Simulation summary

formula  symmetry  system  theory  remark  result
film of Cu (111) on MgO (100)  -  -  r2SCAN+rVV10 with HSE06 band edges  this method failed a lab check: a barrier's change between two metals on one substrate  electron barrier 3.61 eV; hole barrier 3.09 eV
VSnS2Se2  P-3m1  Cr substituting for V, 1 in 4  MS0  doubtful: it includes the strain energy of another functional's geometry  substitution energy 0.5 eV
TaCoIrZn  F-43m  -  r2SCAN  -  mean spins with what they induce (Co) 1.25 μB
Ba2InO3Br  P4/nmm, no. 129  hole-type charge carriers  r2SCAN with spin–orbit coupling  -  Seebeck coefficient at 900 K (doping 1e+18 per cm³) 670 μV/K; Seebeck coefficient at 900 K (doping 1e+19 per cm³) 472 μV/K; Seebeck coefficient at 900 K (doping 1e+20 per cm³) 277 μV/K; Seebeck coefficient at 900 K (doping 1e+21 per cm³) 122 μV/K
zirconium tin antimonide Zr5Sn3Sb  P63/mcm, no. 193  -  r2SCAN  -  elastic constant (C11) 213 GPa; elastic constant (C12) 72.6 GPa; elastic constant (C13) 56.4 GPa; elastic constant (C33) 208 GPa; elastic constant (C44) 64.8 GPa
ZnIn2Te2Se2  P1  at 600 K  r2SCAN+rVV10  -  frequency below which heat is carried in 100 nm grains (50%) 35 cm-1; frequency below which heat is carried in 100 nm grains (90%) 63 cm-1
TiSi2C3  P3m1, no. 156  -  PBEsol  -  elastic constant C13 92.10 GPa; elastic constant C33 422.9 GPa; elastic constant C44 32.16 GPa; Poisson's ratio (Hill average) 0.323
barium oxide BaO  P63/mmc, no. 194  hole-type charge carriers  HSE06 with spin–orbit coupling  -  Seebeck coefficient at 600 K (doping 1e+18 per cm³) 754 μV/K; Seebeck coefficient at 600 K (doping 1e+19 per cm³) 555 μV/K; Seebeck coefficient at 600 K (doping 1e+20 per cm³) 359 μV/K; Seebeck coefficient at 600 K (doping 1e+21 per cm³) 175 μV/K
barium copper molybdenum oxide Ba2CuMoO6  C2/m, no. 12  -  r2SCAN  -  distance to the next valence band of its spin 0.42 eV
CeHBr2  R3m, no. 160  -  r2SCAN+rVV10  -  field gradient Vzz (H) -0.40 ×10²¹ V/m²; field gradient's asymmetry (H) 0.03; quadrupole coupling size (H) 0.028 MHz; highest NQR line (H) 0.021 MHz
ordered Rb1.5K0.5LiBi  P3m1, no. 156  -  HSE06  -  computed band gap 0.6 eV
Sr-Pt-In compound SrPt2In2  C2/m, no. 12  (110) face, film thickness 12.1 Å  HSE06  -  density of states within about 0.2 eV of the Fermi level 0.400 states/eV per atom